[r2SCAN] Ca3MnN3 [Cmcm]: phonon contribution to the entropy (T = 50 K) = 5.6 J/(mol K), phonon contribution to the entropy (T = 100 K) = 30.8 J/(mol K), phonon contribution to the entropy (T = 200 K) = 92.4 J/(mol K), phonon contribution to the entropy (T = 298 K) = 144.2 J/(mol K), phonon contribution to the entropy (T = 600 K) = 252.0 J/(mol K), phonon contribution to the entropy (T = 1000 K) = 337.4 J/(mol K)
[r2SCAN] TiFeRuGe [F-43m]: phonon contribution to the entropy (T = 50 K) = 3.6 J/(mol K), phonon contribution to the entropy (T = 100 K) = 21.6 J/(mol K), phonon contribution to the entropy (T = 200 K) = 66.4 J/(mol K), phonon contribution to the entropy (T = 298 K) = 100.4 J/(mol K), phonon contribution to the entropy (T = 600 K) = 166.4 J/(mol K), phonon contribution to the entropy (T = 1000 K) = 216.4 J/(mol K)